compound & space group & theory & remark & ω$_{max}$ [cm^-1] \\
\hline
potassium hexachloroniobate(IV) (K$_{2}$NbCl$_{6}$) & P4/mnc & r²SCAN+rVV10 & may be too low, without LO-TO splitting & 363 \\